According to r2SCAN, MnSe (#166) has a density of states effective mass for electrons of 3.1 m_0, a conduction-band effective DOS at room temperature of 1.4e+20 cm⁻³, an E(next same-spin CB) − E(lowest CB) of 0.11 eV, a m_h of 0.49 m_0, a m_h* (DOS) of 0.83 m_0 and a hole effective density of states (Nv) at room temperature of 1.9e+19 cm⁻³.

According to r2SCAN, Ga4InP5 (#8) has a computed direct band gap of 1.916 eV.

At the DD-RSH-CAM level, a N dopant on an O site in InLaSrO4 (#29) (4a position with (x, y, z) = (0.03, 0.95, 0.69)) (remark: further charges may be stable) shows a (0/3+) level relative to the valence band maximum of 1.96 eV, a (0/3+) level's depth below the conduction band minimum of 3.55 eV, an acceptor ionization energy (-/0) of 2.83 eV and a (-/0) level's depth below the conduction band minimum of 2.68 eV.

At the r2SCAN level, LiTi2(PO4)3 (R-3c) shows a Ti 3d electron count per atom (filled states) of 1.9, a Ti 3d-band center vs. VBM (occupied states) of -4.11 eV, a P 3p electron count per atom (filled states) of 1.0, a P 3p-band center vs. VBM (occupied states) of -5.36 eV, an O 2p electron count per atom (filled states) of 5.0 and an O 2p-band center vs. VBM (occupied states) of -3.05 eV.